First-principles data

crystal  symmetry  functional  volume of the conventional unit cell (hexagonal axes, 12 atoms) [Å³]
CuScTe2  R-3m, rhombohedral  PET-MAD-S 1.6 (machine-learned potential)  292.4